Calculated properties

GeV3O9 (Cc, no. 9) by r²SCAN+U -> mean Bader charge (Ge) 2.63 e, mean Bader charge (V) 2.29 e, mean Bader charge (O) -1.06 e
HfGe2 (Fddd, no. 70) by DFT (r2SCAN) -> density of states within about 0.2 eV of the Fermi level 0.326 states/eV per atom, Drude plasma energy (mean over directions) 5.956 eV, resistivity times mean free path, ρλ (mean over directions) 12.55 10⁻¹⁶ Ω m²
Y2PdCu4Ga3 (P-4m2) by DFT (r2SCAN) -> colour CIELAB (L*) 83, colour CIELAB (a*) 5, colour CIELAB (b*) 15, colour CIELAB (C*) 16
AuLu3O6 (P-1, no. 2) by DFT (r2SCAN) -> calculated least direct gap 2.32 eV, calculated band gap with spin-orbit coupling 2.13 eV
Nb2S9 (P-1), at 600 K by r²SCAN+rVV10 -> cubic forces at classical thermal displacements percent of harmonic 23, four phonon percent of heat carrying phonons scattering 21, tunnelling percent of conductivity 17
Y5PTe4 (I4/mmm, no. 139) by r²SCAN+rVV10 -> states at the Fermi level per eV per atom of its element (Y 4d) 0.66, states at the Fermi level per eV per atom of its element (P 3p) 0.053, states at the Fermi level per eV per atom of its element (Te 5s) 0.006, states at the Fermi level per eV per atom of its element (Te 5p) 0.086
Ca2SrN2 (P-3m1, no. 164) by diffusion Monte Carlo on cohesion (with LDA's fixed nodes) -> cohesive energy by diffusion Monte Carlo 3.76 eV per atom
KH3Se2O6 (P21/c, no. 14) by r²SCAN+rVV10 -> mean Bader charge (K) 0.88 e, mean Bader charge (H) 0.65 e, mean Bader charge (Se) 2.08 e, mean Bader charge (O) -1.16 e
CaRbSbBr6 (P312, no. 149) by r²SCAN+rVV10 -> distance to the next valence band 0.79 eV
amorphous SiSbSe (atomic ratio Si:Sb:Se = 15:30:55) by r²SCAN with HSE06's shift (remark: a learned potential made the glass) -> refractive index at 1550 nm 2.997
Mo3WC4 (Pmm2, no. 25) by DFT-PBEsol -> density of states within about 0.2 eV of the Fermi level 0.201 states/eV per atom, shear modulus (Hill average) 269.2 GPa, Young's modulus (Hill average) 653.9 GPa, Poisson's ratio (Hill average) 0.215, longitudinal speed of sound in a polycrystal 8.365 km/s, transverse speed of sound in a polycrystal 5.042 km/s
TiGeMoO6 (P-31c, no. 163), evaluated at temperature T = 600 K by r²SCAN+U -> frequency below which heat is carried (50%) 90 cm-1, frequency below which heat is carried (90%) 251 cm-1
PaAgNa2Te4 (P2/m, no. 10) by r²SCAN+rVV10 -> nearest neighbours (Pa–Te) 2.95 Å, nearest neighbours (Ag–Te) 3.04 Å, nearest neighbours (Na–Te) 3.13 Å
TlBa2(OH)7 (C2/c) by DFT (r2SCAN) -> electron Frohlich coupling 3.38, electron polaron binding 145 meV, electron polaron mass 1.1 m_e, mean longitudinal polar phonon 41 meV
Mg2ZnSe2S (Cmc21), Ni on Mg's site, in the growth that favours it most by r²SCAN with HSE06 band edges -> formation energy with Fermi level at valence band top (charge +2) 0.92 eV, formation energy with Fermi level at valence band top (charge +1) 0.09 eV, formation energy with Fermi level at valence band top (charge 0) 0.65 eV, formation energy with Fermi level at valence band top (charge -1) 3.19 eV, formation energy with Fermi level at valence band top (charge -2) 7.44 eV
Ti4CaN6 (Cmcm, no. 63) by DFT (r2SCAN) -> strongest infrared line 259 cm-1, strongest infrared line's intensity 9321 km/mol, total infrared intensity 33905 km/mol, highest polar longitudinal frequency 904 cm-1